Calculated properties

[PBEsol+DMFT at 600 K with a fixed double counting] Al8Fe7 (C2/m): magnetic-ion contribution to the states at the poorer edge of the DMFT gap (0 if there is no gap or a wide band sets it) = 0.00 %
[PBEsol+DMFT at 600 K] Co3ZnN4 (P-43m), double counting: following, bands: pbesol, kelvin: 600: magnetic-ion contribution to the states at the poorer edge of the DMFT gap (0 if there is no gap or a wide band sets it) = 0.00 %
[r²SCAN+DMFT at 600 K] Sr2FeO3Br (P4/nmm), double counting: following, kelvin: 600: magnetic-ion contribution to the states at the poorer edge of the DMFT gap (0 if there is no gap or a wide band sets it) = 53 %
[r²SCAN+DMFT at 600 K with U = 8.5 eV] Ta2CrO7 (I-4m2), u: 8.5, double counting: following, bands: r2scan, kelvin: 600: magnetic-ion contribution to the states at the poorer edge of the DMFT gap (0 if there is no gap or a wide band sets it) = 0.00 %
[PBEsol+DMFT at 600 K with a fixed double counting] NbVN2 (P63/mmc): magnetic-ion contribution to the states at the poorer edge of the DMFT gap (0 if there is no gap or a wide band sets it) = 0.00 %
[r²SCAN+DMFT at 600 K with a fixed double counting] MnFeAs (P-62m): magnetic-ion contribution to the states at the poorer edge of the DMFT gap (0 if there is no gap or a wide band sets it) = 0.00 %, mean long-time local moment on iron in dynamical mean-field theory = 0.93 μ_B
[r²SCAN+DMFT at 600 K with a fixed double counting] Fe2Er2Ge2C (C2/m) (remark: 4f levels left out; 4f moments left out): magnetic-ion contribution to the states at the poorer edge of the DMFT gap (0 if there is no gap or a wide band sets it) = 0.00 %, mean long-time local moment on iron in dynamical mean-field theory = 0.33 μ_B
[r²SCAN+DMFT at 600 K with U = 4.9 eV and a fixed double counting] Pd5NiSe (P4/mmm), u: 4.9, double counting: fixed, bands: r2scan, kelvin: 600: magnetic-ion contribution to the states at the poorer edge of the DMFT gap (0 if there is no gap or a wide band sets it) = 0.00 %